Simulation summary

[r²SCAN] Rb4Cd2PbGe (Amm2): m_e* = 0.53 m_e
[r2SCAN+rVV10] hexagonal lead(II) telluride (P63/mmc, #194): m_e* = 1.00 m_e; vs measured: PbTe (halite, Fm-3m): electron mass = 0.21 m_e (density-of-states)
[r2SCAN+rVV10] orthorhombic GaNaFr2P2 (Ibam, #72): m_e* = 0.24 m_e
[r²SCAN] triclinic SiGe3S6Se2 (P1, #1): m_e* = 0.74 m_e
[r²SCAN] monoclinic CDP (P21/c, #14): m_e* = 0.48 m_e
[HSE] tetragonal calcium thioaluminate (I422, #97), -1.6% [100] uniaxial strain: m_e* = 0.45 m_e
[r2SCAN+D3(BJ)] Mg4ZrSnO8 (P2/m): m_e* = 0.49 m_e
[r2SCAN+rVV10] Rb2CdZnCl6 (R-3): m_e* = 0.30 m_e
[HSE] trigonal ZnSnSSe (P3m1, #156): m_e* = 0.54 m_e
[r2SCAN+D3(BJ)-ATM+SOC] triclinic C10H14O4Pt (P-1, #2), P = 2 GPa: m_e* = 2.28 m_e
[r²SCAN] monoclinic C2H6Mg (P21/c, #14): m_e* = 0.44 m_e
[r²SCAN] trigonal HfNaCsF6 (P-31c, #163): m_e* = 0.59 m_e
[r2SCAN+rVV10] orthorhombic dipotassium tetrathiomolybdate (Pnma, #62): m_e* = 1.00 m_e
[r2SCAN+rVV10] C6H8B2O4 (P-1): m_e* = 1.40 m_e
[r2SCAN+D4] monoclinic C4Cl2F6Te (C2/c, #15) (remark: doubtful): m_e* = 3.88 m_e
[r²SCAN] monoclinic NpSc2Na3S6 (C2/m, #12): m_e* = 0.83 m_e